According to r²SCAN, Ti4TaMn5 (P4/mmm) has an average interband ε₂ between 800 and 2500 nm of 35. At the r²SCAN level, Hf2RhGa3 (Cm) shows an average interband ε₂ between 800 and 2500 nm of 38. At the r²SCAN level, IrRh$_3$Y$_2$Si$_4$ (P$\bar{4}$m2) shows an average interband ε₂ between 800 and 2500 nm of 35. According to r2SCAN+rVV10, Bi$_4$La$_8$SbTe$_3$ (R$\bar{3}$m) has an average interband ε₂ between 800 and 2500 nm of 1.1. According to r²SCAN, In$_2$PtPd$_9$ (P4/mmm) has an average interband ε₂ between 800 and 2500 nm of 59. According to r2SCAN+rVV10, YSb$_2$ (C2/m) has an average interband ε₂ between 800 and 2500 nm of 24. At the r²SCAN level, Rh$_3$NbMg$_2$ (P$\bar{3}$m1) shows an average interband ε₂ between 800 and 2500 nm of 48. At the r²SCAN level, AgRh$_2$Hf$_2$ (P4/mbm) shows an average interband ε₂ between 800 and 2500 nm of 38.